Formula, Symmetry, Functional, Result
calcium actinium vanadium oxide CaAc₂VO₆, #14, r²SCAN+U, Néel temperature 2.5 K; magnetic transition temperature from mean-field theory (MFT) 6.6 K; asymptotic Curie temperature -6.0 K; energy width of the spin-wave spectrum 3.6 meV; fastest spin-wave speed 2.6 km s⁻¹
Li2NiP2O7, P21, r²SCAN+U, Néel temperature 7.3 K; magnetic transition temperature from mean-field theory (MFT) 11 K; asymptotic Curie temperature -10 K; energy width of the spin-wave spectrum 3.0 meV; fastest spin-wave speed 1.7 km s⁻¹; smallest spin wave velocity 0.58 km s⁻¹